DFT results

When In6Mg5Ca (No. 71) is calculated with r²SCAN, the energy above hull (E_hull) is 42 meV per atom, the atomization energy per atom is 2.29 eV atom⁻¹, the DOS(EF) is 0.39 per eV per atom, the γ_band is 11.0 mJ/(mol K²) and the crystal density is 4.99 g/cm^3.
When GaHf4Si (No. 124) is calculated with r²SCAN, the energy above hull (E_hull) is 0.0 meV per atom, the atomization energy per atom is 6.12 eV atom⁻¹, the DOS(EF) is 0.59 per eV per atom, the γ_band is 8.40 mJ/(mol K²), the crystal density is 11.79 g/cm^3 and the energy of formation including the spin-orbit interaction is -0.630 eV atom⁻¹.
We ran r²SCAN on Ir2MoTa (No. 123) and found that its energy above hull (E_hull) is 44 meV per atom, its atomization energy per atom is 7.46 eV atom⁻¹, its DOS(EF) is 0.72 per eV per atom, its γ_band is 6.76 mJ/(mol K²), its crystal density is 17.98 g/cm^3 and its energy of formation including the spin-orbit interaction is -0.506 eV atom⁻¹.
When CaAuGa (Pnma) is calculated with r²SCAN, the energy above hull (E_hull) is 7 meV per atom, the atomization energy per atom is 3.55 eV atom⁻¹, the DOS(EF) is 0.41 per eV per atom, the γ_band is 2.88 mJ/(mol K²), the crystal density is 8.01 g/cm^3 and the energy of formation including the spin-orbit interaction is -0.790 eV atom⁻¹.
When Ga2Ti6N (No. 123) is calculated with r²SCAN, the energy above hull (E_hull) is 54 meV per atom, the atomization energy per atom is 5.04 eV atom⁻¹, the DOS(EF) is 0.80 per eV per atom, the γ_band is 17.01 mJ/(mol K²) and the crystal density is 5.48 g/cm^3.
We ran r²SCAN on CuRhNb (No. 107) and found that its energy above hull (E_hull) is 52 meV per atom, its atomization energy per atom is 5.50 eV atom⁻¹, its DOS(EF) is 0.80 per eV per atom, its γ_band is 5.64 mJ/(mol K²) and its crystal density is 9.80 g/cm^3.
We ran r²SCAN on Al2Zn3Sr (No. 191) and found that its energy above hull (E_hull) is 105 meV per atom, its atomization energy per atom is 2.42 eV atom⁻¹, its DOS(EF) is 0.27 per eV per atom, its γ_band is 3.90 mJ/(mol K²) and its crystal density is 4.93 g/cm^3.
When BiSnP (No. 12) is calculated with r2SCAN+rVV10, the energy above hull (E_hull) is 98 meV per atom, the atomization energy per atom is 3.13 eV atom⁻¹, the DOS(EF) is 0.41 per eV per atom, the γ_band is 2.88 mJ/(mol K²), the crystal density is 7.39 g/cm^3 and the energy of formation including the spin-orbit interaction is 0.048 eV atom⁻¹.
When Sn4Ga2Mn6Y (No. 191) is calculated with r²SCAN, the energy above hull (E_hull) is 16 meV per atom, the atomization energy per atom is 3.49 eV atom⁻¹, the DOS(EF) is 0.41 per eV per atom, the γ_band is 12.7 mJ/(mol K²), the crystal density is 7.11 g/cm^3 and the energy of formation including the spin-orbit interaction is -0.237 eV atom⁻¹.
When GaPt6Fe (No. 123) is calculated with r²SCAN, the energy above hull (E_hull) is 9 meV per atom, the atomization energy per atom is 5.58 eV atom⁻¹, the DOS(EF) is 0.69 per eV per atom, the γ_band is 12.96 mJ/(mol K²), the crystal density is 18.18 g/cm^3 and the energy of formation including the spin-orbit interaction is -0.354 eV atom⁻¹.
We ran r²SCAN on Ti3NbS6 (R-3) and found that its energy above hull (E_hull) is 87 meV per atom, its atomization energy per atom is 5.32 eV atom⁻¹, its DOS(EF) is 0.49 per eV per atom, its γ_band is 11.7 mJ/(mol K²) and its crystal density is 3.93 g/cm^3.
We ran r²SCAN on Sn2Co (No. 12) and found that its energy above hull (E_hull) is 152 meV per atom, its atomization energy per atom is 3.60 eV atom⁻¹, its DOS(EF) is 0.60 per eV per atom, its γ_band is 4.23 mJ/(mol K²), its crystal density is 8.04 g/cm^3 and its energy of formation including the spin-orbit interaction is 0.154 eV atom⁻¹.
We ran r2SCAN+rVV10 on Y5AsTe4 (No. 139) and found that its energy above hull (E_hull) is 35 meV per atom, its atomization energy per atom is 5.11 eV atom⁻¹, its DOS(EF) is 0.40 per eV per atom, its γ_band is 9.4 mJ/(mol K²), its crystal density is 6.09 g/cm^3 and its energy of formation including the spin-orbit interaction is -1.620 eV atom⁻¹.
When Ag5Zn (Cm) is calculated with r²SCAN, the energy above hull (E_hull) is 13 meV per atom, the atomization energy per atom is 2.64 eV atom⁻¹, the DOS(EF) is 0.26 per eV per atom, the γ_band is 3.66 mJ/(mol K²) and the crystal density is 9.99 g/cm^3.
When Ga6MgCa (No. 25) is calculated with r²SCAN, the energy above hull (E_hull) is 116 meV per atom, the atomization energy per atom is 2.81 eV atom⁻¹, the DOS(EF) is 0.31 per eV per atom, the γ_band is 5.92 mJ/(mol K²) and the crystal density is 5.08 g/cm^3.
We ran r²SCAN on ZnCu2Sc8 (No. 12) and found that its energy above hull (E_hull) is 89 meV per atom, its atomization energy per atom is 3.87 eV atom⁻¹, its DOS(EF) is 0.82 per eV per atom, its γ_band is 21.3 mJ/(mol K²) and its crystal density is 3.98 g/cm^3.
When HfRuRhZn (Pmmm) is calculated with r²SCAN, the energy above hull (E_hull) is 48 meV per atom, the atomization energy per atom is 5.54 eV atom⁻¹, the DOS(EF) is 0.45 per eV per atom, the γ_band is 4.20 mJ/(mol K²), the crystal density is 12.38 g/cm^3 and the energy of formation including the spin-orbit interaction is -0.651 eV atom⁻¹.
We ran r²SCAN on Au2InAl3 (P-4m2) and found that its energy above hull (E_hull) is 49 meV per atom, its atomization energy per atom is 3.73 eV atom⁻¹, its DOS(EF) is 0.28 per eV per atom, its γ_band is 3.90 mJ/(mol K²), its crystal density is 8.41 g/cm^3 and its energy of formation including the spin-orbit interaction is -0.431 eV atom⁻¹.
We ran r²SCAN on Ir4InB4 (P42/n) and found that its energy above hull (E_hull) is 55 meV per atom, its atomization energy per atom is 6.39 eV atom⁻¹, its DOS(EF) is 0.19 per eV per atom, its γ_band is 4.05 mJ/(mol K²), its crystal density is 13.21 g/cm^3 and its energy of formation including the spin-orbit interaction is -0.182 eV atom⁻¹.
We ran r²SCAN on Ru5Ni (No. 38) and found that its energy above hull (E_hull) is 62 meV per atom, its atomization energy per atom is 5.96 eV atom⁻¹, its DOS(EF) is 0.85 per eV per atom, its γ_band is 12.06 mJ/(mol K²) and its crystal density is 11.95 g/cm^3.
When YMnGa4 (Pmma) is calculated with r²SCAN, the energy above hull (E_hull) is 100 meV per atom, the atomization energy per atom is 3.50 eV atom⁻¹, the DOS(EF) is 0.35 per eV per atom, the γ_band is 4.98 mJ/(mol K²) and the crystal density is 6.63 g/cm^3.
When Y2Mo4Si3C3 (C2/c) is calculated with r²SCAN, the energy above hull (E_hull) is 72 meV per atom, the atomization energy per atom is 6.06 eV atom⁻¹, the DOS(EF) is 0.37 per eV per atom, the γ_band is 10.4 mJ/(mol K²) and the crystal density is 6.68 g/cm^3.
When Ga6Zn2Ba (No. 123) is calculated with r²SCAN, the energy above hull (E_hull) is 108 meV per atom, the atomization energy per atom is 2.63 eV atom⁻¹, the DOS(EF) is 0.30 per eV per atom, the γ_band is 6.30 mJ/(mol K²) and the crystal density is 6.28 g/cm^3.
When In5ZrY4 (No. 123) is calculated with r²SCAN, the energy above hull (E_hull) is 30 meV per atom, the atomization energy per atom is 3.97 eV atom⁻¹, the DOS(EF) is 0.61 per eV per atom, the γ_band is 14.3 mJ/(mol K²) and the crystal density is 6.70 g/cm^3.
We ran r²SCAN on InCoLa4Te (No. 63) and found that its energy above hull (E_hull) is 60 meV per atom, its atomization energy per atom is 4.30 eV atom⁻¹, its DOS(EF) is 0.69 per eV per atom, its γ_band is 11.48 mJ/(mol K²), its crystal density is 6.42 g/cm^3 and its energy of formation including the spin-orbit interaction is -0.707 eV atom⁻¹.
We ran r²SCAN on Au5ZrMg4 (No. 123) and found that its energy above hull (E_hull) is 18 meV per atom, its atomization energy per atom is 3.57 eV atom⁻¹, its DOS(EF) is 0.33 per eV per atom, its γ_band is 7.8 mJ/(mol K²), its crystal density is 10.85 g/cm^3 and its energy of formation including the spin-orbit interaction is -0.617 eV atom⁻¹.
When Sn2Ti4CO (No. 164) is calculated with r²SCAN, the energy above hull (E_hull) is 100 meV per atom, the atomization energy per atom is 5.56 eV atom⁻¹, the DOS(EF) is 0.60 per eV per atom, the γ_band is 11.36 mJ/(mol K²), the crystal density is 6.42 g/cm^3 and the energy of formation including the spin-orbit interaction is -1.094 eV atom⁻¹.
When TaZrSe4 (No. 10) is calculated with r2SCAN+rVV10, the energy above hull (E_hull) is 38 meV per atom, the atomization energy per atom is 5.40 eV atom⁻¹, the DOS(EF) is 0.35 per eV per atom, the γ_band is 5.04 mJ/(mol K²), the crystal density is 6.88 g/cm^3 and the energy of formation including the spin-orbit interaction is -1.214 eV atom⁻¹.
When Ta4AgTe8 (No. 166) is calculated with r2SCAN+rVV10, the energy above hull (E_hull) is 114 meV per atom, the atomization energy per atom is 4.63 eV atom⁻¹, the DOS(EF) is 0.57 per eV per atom, the γ_band is 17.4 mJ/(mol K²), the crystal density is 8.53 g/cm^3 and the energy of formation including the spin-orbit interaction is -0.274 eV atom⁻¹.
We ran r²SCAN on CuRuTi2 (No. 123) and found that its energy above hull (E_hull) is 78 meV per atom, its atomization energy per atom is 5.30 eV atom⁻¹, its DOS(EF) is 0.97 per eV per atom, its γ_band is 9.20 mJ/(mol K²) and its crystal density is 7.54 g/cm^3.
When ScHfPt4Ga2 (P-6m2) is calculated with r²SCAN, the energy above hull (E_hull) is 11 meV per atom, the atomization energy per atom is 5.94 eV atom⁻¹, the DOS(EF) is 0.45 per eV per atom, the γ_band is 8.56 mJ/(mol K²), the crystal density is 13.93 g/cm^3 and the energy of formation including the spin-orbit interaction is -1.075 eV atom⁻¹.
When LaSrTeSe (No. 160) is calculated with r2SCAN+rVV10, the energy above hull (E_hull) is 79 meV per atom, the atomization energy per atom is 4.92 eV atom⁻¹, the DOS(EF) is 0.48 per eV per atom, the γ_band is 4.48 mJ/(mol K²), the crystal density is 5.64 g/cm^3 and the energy of formation including the spin-orbit interaction is -2.074 eV atom⁻¹.